Computed values

r²SCAN predicts that LaNiSi (P2_1/c, No. 14) has a ΔEf of -0.76 eV/atom.